Simulation summary

r2SCAN run on monoclinic Y2OS2 in P2_1/c finished: gap slope with pressure = -14.6 meV/GPa, calculated gap slope with log volume = 1.39 eV, calculated least direct gap slope with log volume = 1.85 eV, hydrostatic bulk modulus = 95.2 GPa
r²SCAN+rVV10 run on orthorhombic BaZnSiS4 in Fdd2 finished: electron mass (along b) = 0.53 m_e, electron mass (along c) = 0.84 m_e, electron mass (along a) = 1.6 m_e
WC run on tetragonal SrInN in P4/nmm (remark: without LO-TO splitting) finished: top optical phonon = 603 cm⁻¹
r²SCAN shifted to the HSE06 gap run on rhombohedral Bi3Mg2Nb3O14 in R-3m finished: onset of direct absorption at 1 per μm = 3.69 eV, calculated onset above band gap = 0.25 eV, onset of direct absorption at 10 per μm = 3.91 eV, direct absorption at 589 nm = 0.00 per μm, efficiency of an ideal solar cell 0.5 μm thick by direct absorption = 0.6 %
HSE06 run on hexagonal Ti6ZnSb2 in P-62m finished: calculated band gap = 0.00 eV
r²SCAN+rVV10 with HSE06 band edges run on Pmc21 ScAlN2(100) [wurtzite (11-20)] on P-4m2 InGaSb2(100) [zincblende (110)] finished: valence offset (film less substrate) = -2.44 eV, conduction offset (film less substrate) = 1.66 eV
r2SCAN run on orthorhombic MgZn6Ga2 in Immm finished: states at the Fermi level per eV per atom of its element (Zn 3d) = 0.009, states at the Fermi level per eV per atom of its element (Ga 4s) = 0.15, states at the Fermi level per eV per atom of its element (Ga 4p) = 0.29
r2SCAN run on Ba2AlGe2 in Ibam finished: colour CIELAB (L*) = 67, colour CIELAB (a*) = 1, colour CIELAB (b*) = 1, colour CIELAB (C*) = 2
r²SCAN+U run on triclinic SrCaCu(PO4)2 in P-1 finished: energy of formation = -2.75 eV per atom
HSE12s+SOC run on orthorhombic AuAgO2 in Pmna finished: volume = 14.7 Å³ per atom
r2SCAN run on ZnCd4S2Se3 in Imm2 finished: lowest optical phonon at the zone centre (negative if imaginary) = 34.62 cm⁻¹
LDA run on orthorhombic YBO2S in Cmc2_1 (remark: doubtful: it includes the strain energy of another functional's geometry) finished: energy of formation = -2.77 eV per atom
Boltzmann equation in r²SCAN+U, with B's mass set to 1 run on rhombohedral lanthanum chromium borate (LaCr3(BO3)4) in R32, temperature: 300, mass of: B, mass: 1.0 (remark: without scattering by spins) finished: lattice thermal conductivity along b at 300 K by the Boltzmann equation in r2SCAN+U, with one element's mass changed = 8.11 W/(m K), lattice thermal conductivity along c at 300 K by the Boltzmann equation in r2SCAN+U, with one element's mass changed = 8.51 W/(m K)
phonons alone in r²SCAN, at 300 K run on cubic Ho3InN in Pm-3m finished: mean free path of electrons at 300 K in r2SCAN, with any correction for spin-orbit coupling = 9.8 nm, phonon-limited resistivity at 300 K = 24.15 μΩ cm
PET-MAD-S 1.6 (machine-learned potential) run on tetragonal TiPt2Al in P4/mmm, -1% biaxial strain in the (001) plane finished: lowest optical phonon at the zone centre (negative if imaginary) = 74.95 cm⁻¹
r2SCAN run on tetragonal YMnCoP2 in I-4m2 finished: shear modulus = 113 GPa, Young's modulus = 272 GPa, Poisson ratio = 0.20, density = 6.32 g/cm³, hydrostatic bulk modulus = 143 GPa, universal anisotropy index = 0.59
r²SCAN+rVV10 run on Ga2Te5 in Cmc21 finished: exfoliation energy = 18.2 meV/Å², exfoliation energy = 87 meV/atom, layer ionisation energy = 5.14 eV, layer electron affinity = 3.99 eV
PBEsol run on tetragonal Ba2Sr2P2O in I4/mmm, +1% biaxial strain in the (001) plane finished: lowest optical phonon at the zone centre (negative if imaginary) = 39.75 cm⁻¹
PBEsol run on rhombohedral RbReCl6 in R-3, +1% biaxial strain in the (10-10) plane finished: net moment = 0.25 μB per atom
r2SCAN run on tetragonal La2IrInC in P4/mmm finished: energy of formation = -0.55 eV per atom
r²SCAN+rVV10 run on trigonal CaCdSeS in P3m1 finished: volume = 27.9 Å³ per atom
HSE06 + SOC run on tetragonal ordered Hg0.5Zn0.5Te in I-42d, conduction electrons finished: highest power factor over relaxation time (with a coefficient of at least 100 microvolt per K, 900 K) = 4.9 ×10¹⁰ W/(m K² s)
r2SCAN run on Mo2CoIr in Pmm2 finished: sizes of spin moments (with spin-orbit coupling, Co) = 1.47 μB
r2SCAN run on diamond-cubic germanium, vanadium diffusing interstitially, q = +1, unpaired electrons: 4 finished: migration barrier (in all three dimensions) = 0.66 eV
r²SCANh+SOC run on monoclinic BiAlO3 in Cm, on the lattice of BiGaO3 finished: calculated band gap = 3.33 eV
r2SCAN run on rhombohedral Hf2Co3Al in R-3m finished: energy of formation = -0.36 eV per atom
r2SCAN run on monoclinic Mg8CoSn2 in C2/m finished: energy of formation = -0.03 eV per atom
r²SCAN with HSE06 band edges run on Cu2ZnSnSeS3 in P1, Sn vacancy (remark: further charges may be stable) finished: unpaired electrons (charge +2) = 0.00, unpaired electrons (charge +1) = 1
r2SCAN run on orthorhombic TaRhP in Pnma (remark: metallic, and in good metals electrons carry most of the heat) finished: bulk over shear modulus = 3.17, longitudinal sound speed = 5.45 km/s, transverse sound speed = 2.57 km/s, mean sound speed = 2.89 km/s, Debye temperature = 356 K, minimum lattice thermal conductivity = 1.0 W/(m K)
r2SCAN run on MnP-type zirconium monotelluride in Pnma finished: reflectance (450 nm) = 39 %, reflectance (550 nm) = 43 %, reflectance (633 nm) = 44 %, reflectance (650 nm) = 44 %
r2SCAN run on tetragonal TiCrMn2 in P4/mmm finished: states at the Fermi level per eV per atom of its element (Ti 3d) = 0.84, states at the Fermi level per eV per atom of its element (Cr 3d) = 0.40, states at the Fermi level per eV per atom of its element (Mn 3d) = 0.47
r²SCAN+rVV10 run on orthorhombic AgMgIn2Te4 in Fmm2 finished: elastic constant (C11) = 48.9 GPa, elastic constant (C12) = 26.3 GPa, elastic constant (C13) = 22.6 GPa, elastic constant (C22) = 86.8 GPa, elastic constant (C23) = 40.0 GPa, elastic constant (C33) = 31.1 GPa